First-principles data

Crystal; Symmetry; Theory; Result
GeI2F2; C2/c; r²SCAN+rVV10; "volume of the conventional unit cell (20 atoms) 555.6 Å³; volume per atom 27.78 Å³"
HfBe5; P6/mmm; PW91; "unit cell volume (Z = 1) 61.33 Å³; volume per atom 10.22 Å³"
Zn3Ge3P4Cl4; Imm2; DFT-PBE; unit cell volume (Z = 2) 630.5 Å³
Al3Ti2; P4/m; DFT-PBEsol; "unit cell volume (10 atoms) 156.9 Å³; volume per atom 15.69 Å³"
AlZn2V; P4/mmm; PET-MAD-S 1.6 (machine-learned potential); volume of the unit cell (Z = 1) 54.77 Å³
phi-In2Ag; I4/mcm; DFT-PBE; "volume of the conventional unit cell 280.3 Å³; number of atoms in the cell 12; volume per atom 23.36 Å³"
Ti2TaC3; P-3m1; DFT-PBEsol; "conventional cell volume (Z = 1) 61.63 Å³; volume per atom 10.27 Å³"
inverse perovskite SnSr3O; -; r²SCAN+rVV10; "unit cell volume 134.3 Å³; number of formula units Z 1"